Hg2CdS3 (Cmc21) by HSE06+SOC -> undoped electrical conductivity over relaxation time at 600 K 0.00024 ×10¹⁸ per Ω m s, undoped electrical conductivity over relaxation time at 900 K 0.012 ×10¹⁸ per Ω m s
Ga2BN2P (Imm2), +2% uniaxial strain along [001] by DFT-r2SCAN -> frequency of the lowest Γ-point optical mode (negative values denote imaginary frequencies) 175.8 1/cm, directionally averaged lattice thermal conductivity κL at 300 K 76.00 W/(m·K), Tr(κL)/3 at 300 K with zero isotopic mass variance 80.93 W/(m·K)
HgPtVLi (F-43m), on the lattice of LiVPtZn by DFT-r2SCAN -> calculated band gap 0.68 eV
ZrGd2O5 (Cmcm) by HSE06, on the structure from r2SCAN -> HSE06 electronic dielectric constant 3.54
GaN/a-Hf0.6B0.4O1.8 interface by DFT-r2SCAN (remark: a learned potential made the glass) -> dielectric layer mass density 6.432 g/cm3, optical dielectric constant of the insulator 3.334
Hf3FeRh2 (P4/mmm), +2.4% biaxial strain in the (001) plane by DFT-HSE06 -> total magnetic moment per atom 0.17 μ_B/atom
Na2KPOS3 (Cm) by DFT-r2SCAN -> static k value 7.1
Co4LuBaO7 (Pna21) by DFT-HSE06 -> largest sphere-integrated Co moment magnitude 2.85 Bohr magnetons, largest sphere-integrated O moment magnitude 0.22 Bohr magnetons